When CsCl-type AgSc is calculated with LDA, the unit cell volume is 37.04 Å³ and the number of atoms in the cell is 2.
We ran r2SCAN on WFe2O6 [P4_2/mnm, no. 136] and found that its cell volume V is 191.0 Å³, its number of atoms in the cell is 18 and its volume per atom is 10.61 Å³.